Measurements on Y2O3 (Ia-3) find a Debye temperature of 487.1 K (cubic, polycrystal, 298 K, from elastic constants, resonance). With HSEsol, we obtain for cubic Y2O3 (space group Ia-3) a Debye temperature of 501 K.